First-principles data

r2SCAN+U run on hexagonal CaNiO₃ in P6₃/mmc, No. 194 finished: cell volume V = 109.1 Å³, number of formula units Z = 2
LAK run on cubic Ru₂MnGe in Fm-3m, No. 225 finished: cell volume V = 222.7 Å³, number of atoms in the cell = 16
PET-MAD-S 1.6 (machine-learned potential) run on monoclinic BeZnSi₂As₄ in C2, No. 5 finished: cell volume V (Z = 6) = 971.4 Å³
AM05 run on orthorhombic Ag₂Ga₂TeSe₃ in Fmm2, No. 42 finished: cell volume V = 853.3 Å³, number of atoms in the cell = 32
DFT (r2SCAN) run on orthorhombic CrFeCoGaC in Pmmm, No. 47 finished: cell volume V = 55.03 Å³, number of formula units Z = 1
DFT (r2SCAN) run on trigonal Si₂CGe in P3m1, No. 156 finished: cell volume V = 243.5 Å³, number of formula units Z = 4
DFT (LDA) run on monoclinic SnCdSSe in Pm, No. 6 finished: cell volume V (Z = 2) = 181.2 Å³, volume per atom = 22.65 Å³
DFT (r2SCAN) run on tetragonal NbVPt₂ in P4/mmm, No. 123 finished: cell volume V = 60.40 Å³, number of formula units Z = 1
r2SCAN+SOC run on HfZrNbN3 in P-6m2 finished: cell volume V (12 atoms) = 136.9 Å³
MACE-MPA-0 (machine-learned potential) run on trigonal BaLaAg₂Sn₂ in P-3m1, No. 164 finished: cell volume V = 177.9 Å³, number of atoms in the cell = 6
DFT (r2SCAN) run on tetragonal Ba₂NiPd₃P₈ in P-4m2, No. 115 finished: cell volume V = 270.4 Å³, number of atoms in the cell = 14
RPBE run on tetragonal WAl₃ in I4/mmm, No. 139 finished: cell volume V = 122.7 Å³, number of formula units Z = 2, volume per atom = 15.33 Å³
hybrid DFT (HSE06) run on rhombohedral Sc₂IrPt₃ in R-3m, No. 166 finished: cell volume V (hexagonal axes, 18 atoms) = 307.7 Å³
r2SCAN+U run on monoclinic BiVO₃ in P2₁/c, No. 14 finished: cell volume V (20 atoms) = 240.2 Å³
DFT-PBEsol run on β-W-type Nb₃In finished: cell volume V = 145.3 Å³, number of formula units Z = 2, volume per atom = 18.16 Å³
r2SCAN+rVV10 run on YSc(BO3)2 in R-3 finished: cell volume V (hexagonal axes) = 324.6 Å³, number of atoms in the cell = 30